{"compound": "PtAu3", "space_group": "Pmmm, orthorhombic", "method": "r²SCAN", "unit cell volume [Å³]": 67.61, "number of formula units Z": 1}
{"compound": "NaSm(SeO3)(SeO4)", "space_group": "P21/c, monoclinic", "method": "r²SCAN", "unit cell volume [Å³]": 607.2, "number of atoms in the cell": 44, "volume per atom [Å³]": 13.80}
{"compound": "Pb2TeSe6", "space_group": "P-31m, trigonal", "method": "r2SCAN+D3(BJ)", "volume of the conventional unit cell [Å³]": 232.2, "number of atoms in the cell": 9, "volume per atom [Å³]": 25.80}
{"compound": "Ca2SCl2", "space_group": "P-3m1, trigonal", "method": "rVV10", "cell volume (5 atoms) [Å³]": 127.8, "volume per atom [Å³]": 25.57}
{"compound": "Nb4Co", "space_group": "Fmmm, orthorhombic", "method": "r2SCAN+rVV10", "volume of the unit cell [Å³]": 325.5, "number of atoms in the cell": 20, "volume per atom [Å³]": 16.27}
{"compound": "Y4Co2Sn5", "space_group": "C2/m, monoclinic", "method": "GGA-PBEsol", "cell volume [Å³]": 494.6, "number of atoms in the cell": 22}
{"compound": "Ruddlesden-Popper Ba4Zr3S10", "space_group": "I4/mmm, tetragonal", "method": "GGA-PBEsol", "unit cell volume [Å³]": 869.4, "number of formula units Z": 2}
{"compound": "Mg2SbN", "space_group": "P2/m, monoclinic", "method": "r²SCAN", "unit-cell volume [Å³]": 140.8, "number of atoms in the cell": 8, "volume per atom [Å³]": 17.60}